Calculated properties

Task: estimate the r²SCAN+U result for NiCoV4O12 (space group P1, No. 1).
Answer: magnetisation 0.24 T

Q: What does DFT-r2SCAN give for NiRhZn6 (space group Fmmm, No. 69)?
A: The volume is 13.2 Å³ per atom.